Simulation summary

Formula; Symmetry; Theory; Remark; Result
MgTiV2O8; C2/m; HSE06 hybrid DFT; -; magnetic moment per formula unit 0.00 μB
Be10P2Se7; P4_2/nmc; r²SCAN+rVV10; -; magnetic moment 0.00 μB per formula unit
monoclinic FePO4; -; r²SCAN+U; -; magnetic moment 0.00 μB/formula unit
ScMnC2; P4/nmm; r2SCAN meta-GGA; other calculations of this phase find no net moment; total spin moment 2.06 μB per formula unit
Mn3O; P6322; rMS-RPBEl; not the ground state; net magnetic moment 11.70 μB per formula unit
Mn4IrGa; Amm2; r2SCAN meta-GGA; -; total magnetic moment 0.00 μB per formula unit
FeOF; P-6m2; r²SCAN+U; -; net magnetic moment 0.00 μB/formula unit
PdSeS; P2_1/c; r²SCAN+rVV10; -; net magnetic moment 0.00 μB/formula unit